Computed values

r²SCAN predicts that Pd₂CaAs₂ (I4/mmm) has a volume of the unit cell of 189.6 Å³ and a number of formula units Z of 2. r²SCAN predicts that Ni2GaSi (P63/mmc) has a unit cell volume of 97.00 Å³ and a number of atoms in the cell of 8. SevenNet-0 (machine-learned potential) gives NiPdFeMn (P3m1) a cell volume of 50.77 Å³ and a number of atoms in the cell of 4. r²SCAN predicts that Pt₃O₄ (Pm3̄n) has a volume of the unit cell of 177.0 Å³ and a number of formula units Z of 2. r²SCAN predicts that TiMgCu₂Se₄ (I4̄2m) has a cell volume V of 365.0 Å³, a number of atoms in the cell of 16 and a volume per atom of 22.81 Å³. r2SCAN+D3(BJ) gives 3R-TaSe₂ a cell volume (hexagonal axes) of 198.9 Å³ and a number of formula units Z of 3. r²SCAN gives Mg₆YbDy (P4/mmm) a unit-cell volume (8 atoms) of 196.2 Å³. r²SCAN predicts that M-TaYO₄ (C2/c) has a cell volume V of 294.5 Å³ and a number of atoms in the cell of 24. GGA-PBEsol predicts that Zn₃HgMgS₅ (R3m) has a cell volume V (hexagonal axes) of 631.7 Å³, a number of atoms in the cell of 30 and a volume per atom of 21.06 Å³. r2SCAN+rVV10 predicts that MoFr₃S₄ (Pmmn) has a unit cell volume (Z = 2) of 574.9 Å³ and a volume per atom of 35.93 Å³. GGA-PBE predicts that ZnIr₂V (Fm3̄m) has a volume of the conventional unit cell (Z = 4) of 223.2 Å³ and a volume per atom of 13.95 Å³. GGA-PBEsol predicts that Ga₄Sb₃As (P4̄3m) has a unit cell volume of 216.4 Å³ and a number of atoms in the cell of 8. GGA-PBEsol gives Zn₂RhHf (Cmm2) a unit-cell volume (Z = 2) of 123.6 Å³. PET-OMAD-S (machine-learned potential) predicts that Bi5SiS4 (I4/m) has a conventional cell volume of 502.7 Å³ and a number of formula units Z of 2. r2SCAN+U predicts that TcReMn₂O₆ (R3) has a unit cell volume (hexagonal axes, 30 atoms) of 333.0 Å³. r2SCAN+rVV10 predicts that C₁₀H₈Hg₂N₆S₄ (C2/c) has a volume of the conventional unit cell of 1658 Å³ and a number of formula units Z of 4. MACE-MPA-0 (machine-learned potential) gives Al₃TiAg₃Co (P2) a volume of the unit cell of 125.1 Å³, a number of atoms in the cell of 8 and a volume per atom of 15.63 Å³. r²SCAN predicts that Bi₂BaKO₆ (Fm3̄m) has a unit cell volume of 623.2 Å³ and a number of formula units Z of 4. r²SCAN gives Ti5TaRh6 (Immm) a unit cell volume (Z = 2) of 355.7 Å³. r2SCAN+rVV10 predicts that MnCr₃Ta₂ (R3̄m) has a conventional cell volume (hexagonal axes) of 240.2 Å³ and a number of atoms in the cell of 18. r²SCAN gives InMg₂CuS₄ (I4̄2m) a conventional cell volume (Z = 2) of 351.0 Å³. r2SCANh gives Ca7NiMo8O32 (P1) a cell volume of 611.5 Å³ and a number of formula units Z of 1. r²SCAN gives Zn₃Be₃SeTe₅ (P3m1) a cell volume V (12 atoms) of 295.8 Å³. r2SCAN-L predicts that GaCd₂LiSe₄ (I4̄2m) has a unit cell volume of 420.9 Å³ and a number of atoms in the cell of 16.